Computed values

Calculations on the Si_As defect in CaGa₂As₂ [R3̄m] with r2SCAN with HSE06 band edges yield a transition level above valence band (0/-1) of 0.01 eV and a transition level below conduction band (0/-1) of 0.39 eV.

With r2SCAN, we obtain for InGa5Al [P4/mmm] a states at the Fermi level of 0.34 per eV per atom.